First-principles data

- C20H28N8Na2NiO6 (012) surface [P-1, #2], top layer H (out of 3 H), then NH (out of CNH), C (out of C2NH2), CH, CNH2 (out of C2NH2), OH, C (out of CNH), C2O, 2 H (out of 3 H) and Na: r2SCAN+rVV10 empty surface state depth below E_C 1.11 eV, directionally averaged tensile surface stress 0.0 N/m
- CoPdSe4 [P2/m, #10]: r2SCAN+rVV10 average QTAIM charge of Co 0.55 e, average QTAIM charge of Pd 0.26 e, average QTAIM charge of Se -0.20 e
- C14H13CuN2O6P [P-1, #2]: r2SCAN+rVV10 hull distance 198 meV atom⁻¹, cohesive energy per atom 5.12 eV atom⁻¹, crystal density 1.92 g cm⁻³
- high-temperature hexagonal BaAl2O4: r²SCAN density-of-states mass of conduction electrons 0.46 m_0, effective conduction band density of states (300 K) 7.9e+18 cm⁻³, energy difference between the first and second conduction bands 1.37 eV, effective mass (holes) 4.1 m_0, hole density-of-states effective mass 12 m_0, 300 K effective density of valence-band states N_V 1.1e+21 cm⁻³
- PbSe [Cmcm, #63]: rev-vdW-DF2 magnetic moment 0.00 μB per atom
- Zn3MoN4 [Pmn21, #31], conduction-band electrons: r2SCAN+SOC thermopower S with 1e+18 carriers/cm³ at room temperature -694 uV/K, thermopower S with 1e+19 carriers/cm³ at room temperature -496 uV/K, thermopower S with 1e+20 carriers/cm³ at room temperature -302 uV/K, thermopower S with 1e+21 carriers/cm³ at room temperature -128 uV/K
- MgSc2V2O8 [C2, #5]: HSE06 magnitude of the largest V magnetic moment within atomic spheres 0.78 Bohr magnetons
- Cs2YF5 [P4/mmm, #123]: r²SCAN formation enthalpy -3.67 eV atom⁻¹
- CaMg2P2 [P-3m1]: PET-OMat-S (machine-learned potential) lowest ω_opt(Γ) (< 0 if imaginary) 158.0 cm⁻¹, average lattice thermal conductivity at room temperature 6.527 W/m·K, lattice contribution to the thermal conductivity normal to the c axis at room temperature 6.793 W/m·K, κ_ph ∥ c at room temperature 5.994 W/m·K, mean phonon thermal conductivity κ_ph at room temperature, excluding phonon-isotope scattering 6.664 W/m·K
- Li3ReH6 [Fm-3m]: SCAN+rVV10 N(E) within ~0.2 eV of E_F 0.306 states/eV per atom, spin polarisation in the vicinity of the Fermi level -100 %, largest local magnetic moment (spin contribution) 1.867 Bohr magnetons
- Ca2Si3O8 [C2/m, #12]: MACE-MPA-0 (machine-learned potential) formation enthalpy -2.98 eV atom⁻¹
- Au2SiTe3 [Imm2]: r2SCAN+rVV10 interband part of Im ε(ω) at a photon energy of 0.5 eV 30, interband part of Im ε(ω) at a photon energy of 0.75 eV 16, interband part of Im ε(ω) at a photon energy of 1 eV 8.9, interband part of Im ε(ω) at a photon energy of 1.25 eV 7.0, interband part of Im ε(ω) at a photon energy of 1.5 eV 9.0, interband part of Im ε(ω) at a photon energy of 2 eV 10
- La4SnBiSe2 [P2/m, #10]: r2SCAN+rVV10 modulus of rigidity 33.6 GPa, E 84.8 GPa, Poisson's coefficient ν 0.26, crystal density 6.73 g cm⁻³, bulk modulus −V(∂P/∂V) 59.7 GPa, universal anisotropy index A^U 1.6
- galena (PbS) [Fm-3m, #225], thallium replacing lead: DD-RSH-CAM transition level ε(0/1−) measured from the VBM 0.00 eV, transition level ε(0/1−) measured down from the CBM 0.57 eV
- LaPd4Bi4 [I4/m, #87]: r2SCAN+rVV10 energy width ΔE of the hyperbolic window 0.00 eV, absorptive part ε_2 of the interband dielectric function averaged from 800 to 2500 nm 34
- Ba6ZrS8 [Fm-3m], at 300 K: r2SCAN+rVV10 third-order anharmonic force in classically sampled thermal configurations as a percent of the harmonic force 19, percent 4-phonon contribution to τ⁻¹ of heat-carrying phonons 5, Wigner coherence term as a percentage of total κ_L 6